## a-Ni$_{51}$Cu$_{30}$P$_{19}$
r²SCAN results
remark: a learned potential made the glass
density ρ: 8.125 g/cm³
mean coordination number: 11.73
mean bond length: 2.485 Å
ΔE$_f$: -0.199 eV per atom

## rhombohedral ZnInAsS (R3m)
r2SCAN+rVV10 results
density ρ: 4.97 g/cm³
E$_{compound}$ − E$_{competing}$ phases: 114 meV per atom
atomization energy per atom: 3.16 eV per atom